Computed values

We ran r2SCAN on trigonal Ti₆In₂O (space group P3̄m1, trigonal) and found that its unit cell volume is 145.1 Å³, its number of atoms in the cell is 9 and its volume per atom is 16.12 Å³. When TiCr5Si2 (space group P-4m2) is calculated with MACE-MPA-0 (machine-learned potential), the unit cell volume is 95.90 Å³ and the number of formula units Z is 1. We ran r2SCAN on cubic Li₂AgSbBr₆ (space group Fm3̄m, cubic) and found that its unit cell volume is 1356 Å³, its number of atoms in the cell is 40 and its volume per atom is 33.90 Å³. When monoclinic Cs₂K₈U₅O₂₀ (space group C2/m, monoclinic) is calculated with r2SCAN+rVV10, the unit cell volume is 1261 Å³ and the number of formula units Z is 2. We ran r2SCAN on trigonal ZnThTeO₆ (space group P312, trigonal) and found that its unit cell volume is 118.5 Å³ and its number of atoms in the cell is 9. When RuRh2Pt6 (space group C2/m) is calculated with r2SCAN-L, the unit cell volume is 271.7 Å³ and the number of formula units Z is 2. We ran SevenNet-0 (machine-learned potential) on rhombohedral BaPbO₃ (space group R3m, rhombohedral) and found that its unit cell volume (hexagonal axes) is 248.4 Å³ and its number of atoms in the cell is 15. When tetragonal ScCuTe₂ (space group P4̄2₁m, tetragonal) is calculated with HSE06, the unit cell volume is 201.7 Å³, the number of atoms in the cell is 8 and the volume per atom is 25.21 Å³.